Simulation summary

Calculations on Sr2CaAl (P4mm) with r²SCAN yield a bulk modulus of 20 GPa.

Calculations on Ho3Tl5 (#63) with r²SCAN yield a bulk modulus of 63 GPa.

Calculations on Tl2MnGeTe4 (#121) with r2SCAN+rVV10 yield a bulk modulus of 28 GPa.

Calculations on Na7In3Se8 (#2) with r2SCAN+rVV10 yield a bulk modulus of 26 GPa.

Calculations on Sc3AlB4 (#47) with r²SCAN yield a bulk modulus of 146 GPa.

Calculations on TiNb4Mo3 (#47) with r²SCAN yield a bulk modulus of 200 GPa.

With r2SCAN+rVV10, we obtain for C12H26Cl2N2O4Pd (#2) a bulk modulus of 16 GPa.

With r²SCAN, we obtain for Sr2AgF8 (#71) a bulk modulus of 61 GPa.

Calculations on Te2O3F2 (P-1) with r2SCAN+D4 yield a bulk modulus of 30 GPa.

With r2SCAN+U, we obtain for Sr3Mn2RhO9 (P-3m1) a bulk modulus of 160 GPa.

With r²SCAN, we obtain for LaZrIr2Al (#119) a bulk modulus of 135 GPa.

With r²SCAN, we obtain for hexagonal MnNiGe a bulk modulus of 138 GPa.

With r²SCAN, we obtain for Cr3Fe (Pm-3n) a bulk modulus of 102 GPa.

Calculations on MnGaAl (#38) with r²SCAN yield a bulk modulus of 93 GPa.

Calculations on SrNiAl4Si2 (#123) with r²SCAN yield a bulk modulus of 92 GPa.

Calculations on Tl2UO6 (#150) with r²SCAN yield a bulk modulus of 124 GPa.